Simulation summary

## Zn3Al5 in P4/mmm
DFT-r2SCAN results
unscreened Drude plasma energy: 10.33 eV
minimum principal-axis bare plasma energy ħω_p,min: 8.94 eV
ħω of the lowest plasmon: 14.72 eV
plasmonic quality factor −ε1/ε2 at 633 nm: 1.1
opaque-surface solar absorptance α_sol: 11 %
daylight transmittance of a 10 nm film: 8 %

## PdPtCu₂ in Cmmm
DFT-r2SCAN results
unscreened Drude plasma energy: 6.29 eV
minimum principal-axis bare plasma energy ħω_p,min: 5.81 eV
plasmonic quality factor −ε1/ε2 at 633 nm: 0.66
opaque-surface solar absorptance α_sol: 31 %
daylight transmittance of a 10 nm film: 29 %
hyperbolic bandwidth: 0.00 eV

## Zr₇Zn in Fm3̄m
DFT-r2SCAN results
unscreened Drude plasma energy: 3.96 eV
ħω of the lowest plasmon: 16.00 eV
plasmonic quality factor −ε1/ε2 at 633 nm: 0.69
opaque-surface solar absorptance α_sol: 34 %
daylight transmittance of a 10 nm film: 29 %
absorptive part ε2 of the interband dielectric function averaged from 800 to 2500 nm: 54

## ordered CaMg₀.₅Zn₄.₅ in R3̄m
DFT-r2SCAN results
unscreened Drude plasma energy: 5.93 eV
minimum principal-axis bare plasma energy ħω_p,min: 5.76 eV
ħω of the lowest plasmon: 11.84 eV
plasmonic quality factor −ε1/ε2 at 633 nm: 0.85
opaque-surface solar absorptance α_sol: 23 %
daylight transmittance of a 10 nm film: 22 %